crystal  space group  case  functional  remark  result
SnHg3S4  P-43m  -  hybrid DFT (HSE06)  -  lattice constant a 6.060 Å; density 6.334 g/cm³; mean distance to the nearest neighbour 2.605 Å; shortest distance from Sn to its first shell of neighbours 2.755 Å; longest distance from Sn to its first shell of neighbours 2.755 Å
Pb2LaTaO6  R-3  -  DFT (r2SCAN)  -  formation energy -2.52 eV per atom
Cd<sub>3</sub>SnSe<sub>4</sub> (cadmium tin selenide)  I-42m, No. 121  +1% uniaxial strain along [100]  MACE-MPA-0 (machine-learned potential)  without LO-TO splitting  highest zone-center phonon 152 cm⁻¹
Sc6As2S  C2/m  -  DFT (r2SCAN)  -  bulk modulus 83 GPa
NaYbFeO<sub>3</sub> (sodium ytterbium iron oxide)  C2/m, No. 12  -  r2SCAN+U  -  electrons per atom (filled shells, O 2p) 5.1; band centre from the Fermi level (filled shells, O 2p) -3.58 eV
θ-MnN  -  +1.5% uniaxial strain along [110]  DFT (PBEsol)  -  volume 8.6 Å³ per atom
Y<sub>2</sub>Pd<sub>2</sub>Si<sub>3</sub> (yttrium palladium silicide)  Cmcm, No. 63  -  DFT (r2SCAN)  -  elastic constant (C44) 80.4 GPa; elastic constant (C55) 81.6 GPa; elastic constant (C66) 71.9 GPa
Ti<sub>2</sub>Ge (titanium germanide)  I4/mcm, No. 140  -  DFT (r2SCAN)  -  mean Bader basin volume (Ti) 13.7 Å³; mean Bader basin volume (Ge) 21.0 Å³
In<sub>3</sub>Ga<sub>2</sub>Al<sub>3</sub>As<sub>8</sub> (indium gallium aluminum arsenide)  Cm, No. 8  neutral antisite arsenic on the aluminum sublattice (site 2 of 3), 48-atom cell, from the pure elements  MACE-MPA-0 (machine-learned potential)  -  formation energy 1.85 eV
CaMgSe<sub>2</sub> (calcium magnesium selenide)  R-3m, No. 166  aluminum at the magnesium position, in the growth that favours it most  r2SCAN with HSE06 band edges  -  formation energy with Fermi level at valence band top (charge +1) -1.04 eV; formation energy with Fermi level at valence band top (charge 0) 1.49 eV; formation energy with Fermi level at valence band top (charge -1) 4.38 eV
AcMo(BO3)2  R-3  -  r2SCAN+U  -  nearest neighbours (B–O) 1.38 Å; nearest neighbours (Mo–O) 2.13 Å; nearest neighbours (Ac–O) 2.55 Å
Pnnm Pd2B(101) on P4/nmm SnO(001)  -  -  r2SCAN+rVV10 with HSE06 band edges  this method failed a lab check: a barrier's change between two metals on one substrate  electron barrier -0.30 eV; hole barrier 0.55 eV
half-Heusler HfCoSb  F-43m  -  vdW-DF2  -  formation energy -0.51 eV per atom
LiIn<sub>2</sub>VCl<sub>5</sub> (lithium indium vanadium chloride)  Cmc2<sub>1</sub>, No. 36  -  r2SCAN+U+rVV10  -  mean Bader charge (Li) 0.90 e; mean Bader charge (In) 0.80 e; mean Bader charge (V) 1.44 e; mean Bader charge (Cl) -0.79 e
LaYAs (lanthanum yttrium arsenide)  I4/mmm, No. 139  -  r2SCAN+rVV10  -  width of hyperbolic range 0.00 eV; mean interband ε2 from 800 to 2500 nm 25
MgO<sub>3</sub>Sb  R-3, No. 148  -  DFT (PBEsol)  -  lowest optical phonon at the zone centre (negative if imaginary) 121.0 cm⁻¹; mean electronic relative permittivity 5.368; long-wavelength refractive index (mean over directions) 2.317; birefringence (extraordinary less ordinary index) -0.084
ErFO  R-3m, No. 166  -  r2SCAN0  -  volume 12.8 Å³ per atom
Ge<sub>4</sub>SSe<sub>2</sub>Sn<sub>2</sub>Te<sub>3</sub>  Cm, No. 8  -  MACE-MPA-0 (machine-learned potential)  -  shear modulus (Hill average) 13.40 GPa; Young's modulus (Hill average) 35.09 GPa; highest zone-centre vibration of the computed cell 220.4 cm⁻¹; Poisson's ratio (Hill average) 0.309; longitudinal speed of sound in a polycrystal 2.959 km/s; transverse speed of sound in a polycrystal 1.556 km/s
Cu<sub>3</sub>Al(100)/YPt<sub>3</sub>(111)  -  -  r2SCAN+rVV10  -  work of separation 3.43 J/m²; shortest distance across 2.40 Å; contact potential 0.562 eV
RuBe<sub>2</sub> intermetallic  P6<sub>3</sub>/mmc, No. 194  -  DFT (r2SCAN)  -  mean Bader charge (Ru) -1.57 e; mean Bader charge (Be) 1.46 e
Sm<sub>2</sub>Mn<sub>3</sub>Cu<sub>9</sub>P<sub>7</sub> (samarium manganese copper phosphide)  P-6, No. 174  -  DFT (r2SCAN)  -  interband ε2 (0.5 eV) 15; interband ε2 (0.75 eV) 13; interband ε2 (1 eV) 18; interband ε2 (1.25 eV) 21; interband ε2 (1.5 eV) 24; interband ε2 (2 eV) 21
AgCuMgAlSe4  I-4  -  r2SCAN+rVV10  the magnetic order is undecided  largest atomic moment 0.22 μB; magnetisation 0.05 T; size of the spin polarisation at Fermi level 32 %; lead of parallel spins over the best other order 1 meV per magnetic atom
MgSb<sub>4</sub>Te<sub>7</sub>  P-3m1, No. 164  -  r2SCAN and r2SCAN+rVV10  -  highest polar longitudinal frequency 241 cm-1
K<sub>2</sub>OsCdH<sub>6</sub> (potassium osmium cadmium hydride)  P-3m1, No. 164  189Os Mössbauer spectroscopy  DFT (r2SCAN)  -  isomer shift against a source of ¹⁸⁹Ir (Os) 0.54 mm/s
Cu3VTeS3  R3m  -  DFT (r2SCAN)  -  electron Frohlich coupling 0.182; electron polaron binding 6.6 meV; electron polaron mass 1.8 m_e; hole Frohlich coupling 0.107; hole polaron binding 3.9 meV; hole polaron mass 0.69 m_e
FeCoHfSi<sub>2</sub> (iron cobalt hafnium silicide)  I-4m2, No. 119  -  DFT (r2SCAN)  -  density of states within about 0.4 eV of the Fermi level 0.452 states/eV per atom
Li2LaBiTe4  P2/m  -  DFT (PBEsol)  -  lowest optical phonon at the zone centre (negative if imaginary) 30.98 cm⁻¹; mean electronic relative permittivity 12.42; long-wavelength refractive index (mean over directions) 3.524
Ce<sub>2</sub>CuIn<sub>8</sub> intermetallic  P4/mmm, No. 123  -  DFT (r2SCAN)  -  magnetic moment 0.00 μB per atom
F<sub>6</sub>HIrK  P1, No. 1  -  hybrid DFT (HSE06)  -  calculated band gap 2.47 eV
CoAl<sub>5</sub> intermetallic  Pmmm, No. 47  -  DFT (r2SCAN)  -  lowest optical phonon at the zone centre (negative if imaginary) 122.5 cm⁻¹
LaRhIn  P-62m  (10-10) surface, ending in La over Rh  DFT (r2SCAN)  -  surface energy 1.06 J/m²
a-Si<sub>0.93</sub>Ba<sub>0.07</sub>O<sub>0.96</sub>N<sub>0.64</sub>  -  -  r2SCAN+rVV10  a learned potential made the glass; this method failed its lab check; its conductivities tend to be low  Allen-Feldman thermal conductivity (100 K) 0.383 W/(m K); Allen-Feldman thermal conductivity (150 K) 0.580 W/(m K); Allen-Feldman thermal conductivity (200 K) 0.727 W/(m K); Allen-Feldman thermal conductivity (250 K) 0.837 W/(m K); Allen-Feldman thermal conductivity (400 K) 1.04 W/(m K); Allen-Feldman thermal conductivity (500 K) 1.11 W/(m K)